Formula & Symmetry & System & Functional & Outward relaxation of surface O atoms relative to the slab center [angstrom] \\
\hline
Sr2MnSi2O7 & P-421m & (100) surface, ending in O over Sr & r2SCAN+U & -0.23 \\